Simulation summary

Sn3W(PO4)6 in R3; G0W0 with the Bethe-Salpeter equation (from r²SCAN); calculated G0W0+BSE optical gap: 4.04 eV; lowest direct exciton energy (G0W0+BSE): 4.07 eV; calculated exciton binding energy Eb accounted for in the optical band gap: 1.48 eV